According to r2SCAN meta-GGA, Mg1 O2 Sn1 (R3m, #160) (remark: doubtful) has a unit cell dimension c of 19.57 angstrom.
At the DFT (PBEsol) level, Al1 As2 B1 (P-4m2, #115) (uniaxially strained by -0.5% along [100]) shows a unit cell dimension c of 5.431 angstrom, a ρ_calc of 4.333 g/cm3, an average nearest-neighbor distance ⟨d_NN⟩ of 2.212 angstrom, a shortest center-to-vertex distance in the Al coordination polyhedron of 2.402 angstrom, a longest Al–X distance (X = first-shell neighbor) of 2.404 angstrom and a mean ε_trans of 0.091 %.
At the DFT (PBE) level, Ba2 O9 Sr1 Ti3 (P3m1, #156) (ε_biax = -1.5% in the (001) plane) (remark: doubtful: the cells may differ in a second way, such as a distortion that only some of them made, so their differences needn't come from the stated change) shows a unit cell dimension c of 7.005 angstrom, a ρ_calc of 5.620 g/cm3, an average nearest-neighbor distance ⟨d_NN⟩ of 2.059 angstrom, a shortest center-to-vertex distance in the Sr coordination polyhedron of 2.691 angstrom, a longest Sr–X distance (X = first-shell neighbor) of 2.951 angstrom and a strain perpendicular to the (001) plane of -0.119 %.
At the DFT (PBEsol) level, ordered Mg0.5Zn0.5O (P-4m2, #115) (ε_biax = +1% in the (100) plane) shows a unit cell dimension c of 4.525 angstrom, a ρ_calc of 4.230 g/cm3, an average nearest-neighbor distance ⟨d_NN⟩ of 1.976 angstrom, a shortest center-to-vertex distance in the Mg coordination polyhedron of 1.971 angstrom, a longest Mg–X distance (X = first-shell neighbor) of 1.977 angstrom and a strain perpendicular to the (100) plane of -0.939 %.
According to DFT (PBEsol), Cd1 Se1 Te2 Zn2 (I-4m2, #119) (remark: doubtful) has a unit cell dimension c of 18.26 angstrom.
According to DFT (PBE), La1 Na1 O6 Ti2 (I-42m, #121) (ε_biax = -1.2% in the (100) plane) has a unit cell dimension c of 7.781 angstrom, a ρ_calc of 5.058 g/cm3, an average nearest-neighbor distance ⟨d_NN⟩ of 2.061 angstrom, a shortest center-to-vertex distance in the Ti coordination polyhedron of 1.939 angstrom, a longest Ti–X distance (X = first-shell neighbor) of 1.971 angstrom and a strain perpendicular to the (100) plane of 0.918 %.
At the PBE+D3(BJ) level, 2H-SnS2 (P-3m1) (+1.5% biaxial strain in the (0001) plane) (remark: doubtful: the cell may not be fully relaxed) shows a unit cell dimension c of 5.721 angstrom, a ρ_calc of 4.422 g/cm3 and a strain perpendicular to the (0001) plane of -1.055 %. Measurements on unstrained SnS2 (CdI2 type, P-3m1) find a = 3.639, c = 5.884 Å. Measurements on unstrained SnS2 (P-3m1) find a density of 4.5 g/cm³ (288 to 298 K).
At the DFT (PBE) level, Cd3 Cs2 N2 Se1 (P6/mmm, #191) (remark: doubtful) shows a unit cell dimension c of 7.068 angstrom.
According to r2SCAN meta-GGA, KO3Cl phase II (R3m) (remark: doubtful) has a unit cell dimension c of 8.345 angstrom.
According to DFT (PBEsol), Al2 B1 P3 (I-4m2, #119) (uniaxially strained by +0.5% along [100]) has a unit cell dimension c of 15.98 angstrom, a ρ_calc of 2.524 g/cm3, an average nearest-neighbor distance ⟨d_NN⟩ of 2.202 angstrom, a shortest center-to-vertex distance in the B coordination polyhedron of 2.088 angstrom, a longest B–X distance (X = first-shell neighbor) of 2.095 angstrom and a mean ε_trans of -0.103 %.